Computed values

According to HSE, Hf3NiN [Cmcm, no. 63] has a volume of the unit cell (Z = 4) of 311.2 Å³.
At the MACE-MPA-0 (machine-learned potential) level, HfTiGe2O8 [I-4] shows a volume of the unit cell (24 atoms) of 243.5 Å³ and a volume per atom of 10.15 Å³.
According to PBEsol+D3(BJ), magnesium silicon nitride [R3m, no. 160] has a volume of the unit cell (hexagonal axes) of 128.1 Å³ and a number of atoms in the cell of 12.
According to r2SCAN+rVV10, K3In2AlTe6 [I4/mcm, no. 140] has a volume of the unit cell (Z = 4) of 1595 Å³.
At the SevenNet-0 (machine-learned potential) level, SnGe2 [C2221, no. 20] shows a volume of the unit cell (24 atoms) of 578.2 Å³.
At the PW91 level, CoPd [R-3m] shows a volume of the unit cell (hexagonal axes) of 80.34 Å³ and a number of atoms in the cell of 6.
According to optPBE-vdW, Cs2LiMnCl6 [Fm-3m, no. 225] has a volume of the unit cell of 1053 Å³, a number of formula units Z of 4 and a volume per atom of 26.32 Å³.
According to PET-OMat-S (machine-learned potential), FePtPdNi [Pmmm, no. 47] has a volume of the unit cell (Z = 1) of 54.36 Å³.
According to r2SCAN+rVV10, Cs2TlBiCl6 [P21/c] has a volume of the unit cell of 703.6 Å³ and a number of formula units Z of 2.
According to r²SCAN, Mg2Al3GaTe8 [C2, no. 5] has a volume of the unit cell of 919.9 Å³ and a number of formula units Z of 2.
According to PET-OMat-S (machine-learned potential), hexagonal tungsten silicide has a volume of the unit cell (Z = 3) of 122.6 Å³.
According to GGA-PBEsol, TiGeO4 [I-4m2, no. 119] has a volume of the unit cell of 132.7 Å³ and a number of formula units Z of 2.
At the PET-OMat-S (machine-learned potential) level, ZnNiTe2 [P-3m1, no. 164] shows a volume of the unit cell (4 atoms) of 84.08 Å³ and a volume per atom of 21.02 Å³.
According to HSE, La3Al5O12 [Ia-3d, no. 230] has a volume of the unit cell (Z = 8) of 1898 Å³.
According to vdW-DF-cx, vanadium diphosphide [P6/mmm, no. 191] has a volume of the unit cell of 39.10 Å³ and a number of atoms in the cell of 3.
According to r2SCAN+rVV10, MnCl2·H2O [Pnma, no. 62] has a volume of the unit cell of 369.4 Å³ and a number of formula units Z of 4.